Simulation summary

monoclinic NbSe₈Sn₂V (P2/m) was studied in PBE+D3(BJ), where its volume of the unit cell equals 276.2 Å³ and its number of atoms in the cell equals 12.